{"compound": "As1 Ba2 Ge1 Sb1", "space_group": "P2₁/m", "method": "HSE06", "calculated E_gap with SO coupling [eV]": 0.00}
{"compound": "C6 F4 O2", "space_group": "P2₁/c", "method": "r²SCAN+D4", "bulk modulus B [GPa]": 12}
{"compound": "CaGe4O9", "space_group": "C2", "system": "Ca vacancy", "method": "HSE06", "E(2+/+) - E_VBM [eV]": 0.84, "E_CBM - E(2+/+) [eV]": 4.33, "E(-/2-) - E_VBM [eV]": 1.37, "E_CBM - E(-/2-) [eV]": 3.79}
{"compound": "ZrSiO4", "system": "N migration by the vacancy mechanism, zircon-type, on O's site, paired with a vacancy of O, charge +1", "method": "r2SCAN", "remark": "In r2SCAN a form with the empty site further from the guest, or the host further rearranged, lies up to 0.5 eV below the lowest compact form; The r2SCAN search in 96 sites also met a path whose top is at only about 1.8 eV; this method missed its lab check", "migration energy Em parallel to [1 0 0] [eV]": 2.08}